Calculated properties

iron molybdenum oxide (FeMoO₃) in No. 12, element: Mo by PBEsol+U+V → mean U by linear response 4.70 eV, mean V to the ligands by linear response 1.06 eV, d share of the valence-band top by PBEsol+U+V 63 %